a-Si$_{3}$N$_{4}$, point defect Cl$_{\mathrm{N}}$ | HSE06 hybrid DFT (remark: this method failed its lab check in oxides; a learned potential made the glass; the carrier often lies away from the defect) | standard deviation of the thermodynamic transition level ε(0/-1) with respect to the VBM, over sites: 0.55 eV
a-YO (atomic ratio Y:O = 40:60), point defect N$_{\mathrm{O}}$ | HSE06 hybrid DFT (remark: this method failed its lab check; a learned potential made the glass) | standard deviation of the thermodynamic transition level ε(+1/0) with respect to the VBM, over sites: 0.40 eV | standard deviation of the thermodynamic transition level ε(0/-1) with respect to the VBM, over sites: 0.29 eV | standard deviation of the thermodynamic transition level ε(+1/-1) with respect to the VBM, over sites: 0.30 eV
a-AlO (atomic ratio Al:O = 40:60), point defect La$_{\mathrm{Al}}$ | HSE06 hybrid DFT (remark: this method failed its lab check; a learned potential made the glass; often metastable; the carrier often lies away from the defect) | standard deviation of the thermodynamic transition level ε(0/-1) with respect to the VBM, over sites: 0.50 eV
a-TiO (atomic ratio Ti:O = 33.3:66.7), point defect In$_{\mathrm{Ti}}$ | HSE06 hybrid DFT (remark: this method failed its lab check; a learned potential made the glass; the carrier often lies away from the defect) | standard deviation of the thermodynamic transition level ε(-1/-2) with respect to the VBM, over sites: 0.10 eV | standard deviation of the thermodynamic transition level ε(-2/-3) with respect to the VBM, over sites: 0.09 eV | standard deviation of the thermodynamic transition level ε(-1/-3) with respect to the VBM, over sites: 0.04 eV
a-ZrSiO (atomic ratio Zr:Si:O = 16.7:16.7:66.7), point defect Cu$_{\mathrm{i}}$ | HSE06 hybrid DFT (remark: this method failed its lab check; a learned potential made the glass; the carrier often lies away from the defect) | standard deviation of the thermodynamic transition level ε(+3/+2) with respect to the VBM, over sites: 0.12 eV